Simulation summary

At the DFT-r2SCAN level, Fe₄Ni₁₅Ge (Cm, no. 8) shows a site magnetic moment (max.) of 3.19 μ_B, a saturation magnetization of 1.19 T, an abs((N_↑ − N_↓)/(N_↑ + N_↓)) at EF of 54 % and a lowest energy among non-FM spin configurations, referenced to FM of 8 meV per magnetic atom. According to DFT-r2SCAN, Tl2PdF4 (C2/m) has a r2SCAN band gap without spin-orbit coupling of 1.88 eV. According to r2SCAN+rVV10, (Nb₂O₅)₀.₆₂(La₂O₃)₀.₃₈ glass (remark: a learned potential made the glass; this method failed its lab check; its conductivities tend to be low) has an Allen–Feldman (AF) thermal conductivity at T = 300 K of 0.702 W/m·K and a thermal diffusivity (300 K) of 0.320 mm²/s. At the r2SCAN+rVV10 level, La4Se3S (Pm-3m) shows a calculated band-gap energy of 0.00 eV. According to DFT-r2SCAN, La₂Pd₁₅Au₂ (R-3m, no. 166) has an unscreened plasma energy of the conduction electrons of 2.94 eV, an unscreened plasma energy (minimum over polarisation directions) of 2.73 eV, an energy of the lowest-lying plasmon of 8.50 eV, a −ε′/ε″ (633 nm) of 0.14, an opaque-surface solar absorptance α_sol of 38 % and a luminous transmittance of a 10 nm thick film of 24 %. At the DFT-r2SCAN level, Ti₂N₂O (I4/mmm, no. 139) (in the unit cell of Hf₂N₂O) shows a mean nearest-neighbour distance of 2.011 angstrom and a mean distance between the titanium site and the 5 closest atoms of 2.095 angstrom. At the r2SCAN+U level, Fe₅O₇ (F-43m, no. 216) shows a site magnetic moment (max.) of 3.98 μ_B, a saturation magnetization of 1.04 T and a lowest energy among non-FM spin configurations, referenced to FM of -157 meV per magnetic atom. At the DFT-r2SCAN level, La3Rh8Bi (R3m) shows an average Bader volume per La atom of 19.3 Å3, an average Bader volume per Rh atom of 17.9 Å3 and an average Bader volume per Bi atom of 21.8 Å3.